DFT results

CsBiO$_2$ (#15) by DFT (r2SCAN) => net magnetic moment 0.00 μB/formula unit
vaesite (NiS$_2$) by DFT (r2SCAN) => net magnetic moment 0.00 μB/formula unit